First-principles data

* monoclinic BaCr2O4 [P2_1/m, monoclinic]: r2SCAN cell volume 187.7 Å³, number of formula units Z 2, volume per atom 13.41 Å³
* orthorhombic K2PdBr3Cl [Amm2, orthorhombic]: optB88-vdW cell volume (Z = 2) 445.0 Å³
* orthorhombic CoPt2Ni [Pmmm, orthorhombic]: EAM (force field) cell volume (4 atoms) 51.00 Å³
* trigonal ZrSi2S6 [P-3m1, trigonal]: r2SCAN+rVV10 cell volume 188.4 Å³, number of atoms in the cell 9